Calculated properties

| Formula | Symmetry | System | Method | Remark | Result |
|---|---|---|---|---|---|
| La2Pd4SnGe3 | P-4m2, tetragonal | - | DFT-r2SCAN | - | nearest neighbours (Pd–Ge) 2.48 Å; nearest neighbours (Pd–Sn) 2.65 Å; nearest neighbours (La–Pd) 3.35 Å |
| TlTeS | Cmcm, orthorhombic | at a pressure of 4.5 GPa | DFT-r2SCAN | doubtful | density of states within about 0.2 eV of the Fermi level 0.357 states/eV per atom |